SnICl (Pnma, no. 62)
functional: r²SCAN+rVV10
unit cell volume: 379.1 Å³
number of atoms in the cell: 12
volume per atom: 31.59 Å³